Simulation summary

compound, space group, functional, result
Cd₃Se₂S, Cmc2₁, r²SCAN, unit cell volume 663.6 Å³; number of atoms in the cell 24; volume per atom 27.65 Å³
YRhGa, Pnma, r²SCAN, conventional cell volume (Z = 4) 226.0 Å³
Mo₃Ag, Pm-3m, r²SCAN, volume of the unit cell (Z = 1) 63.02 Å³; volume per atom 15.76 Å³
NaCl-type ytterbium monoarsenide, -, DFT-LDA, cell volume V 177.8 Å³; number of formula units Z 4
CsTlF₃, R-3, r2SCAN+rVV10, "unit-cell volume (hexagonal axes, Z = 6) 636.6 Å³; volume per atom 21.22 Å³"
Y2Se3, R-3c, GGA-PBEsol, "volume of the unit cell (hexagonal axes, Z = 6) 839.4 Å³"
ZnSnO₂, I4mm, GGA-PBEsol, cell volume V (8 atoms) 127.1 Å³
Cu₂SiSe₃, Imm2, PET-OMat-S (machine-learned potential), unit cell volume (12 atoms) 256.1 Å³